[PBEsol] Hf3 Ti1 (No. 123): conventional cell volume = 80.72 Å³, number of formula units Z = 1, volume per atom = 20.18 Å³
[HSE06] Rh3Ge2 (P-3m1): cell volume = 73.86 Å³, number of atoms in the cell = 5
[r²SCAN] TiNbRe2 (Fm-3m): unit cell volume (16 atoms) = 249.8 Å³, volume per atom = 15.61 Å³
[MEAM (force field)] Co1 Fe2 Mn1 Ni6 (No. 11): unit cell volume (Z = 2) = 226.7 Å³
[r²SCAN] SrGeP2 (I-42d): cell volume V = 389.1 Å³, number of formula units Z = 4
[r²SCAN+rVV10] C1 Co1 Ga1 Mo1 (No. 187): cell volume V = 93.55 Å³, number of formula units Z = 2, volume per atom = 11.69 Å³
[r²SCAN] Th3Mo2N7 (Pm): unit-cell volume (24 atoms) = 347.3 Å³
[PBEsol] ordered AgBS0.5Se1.5 (No. 1): unit cell volume = 283.6 Å³, number of atoms in the cell = 16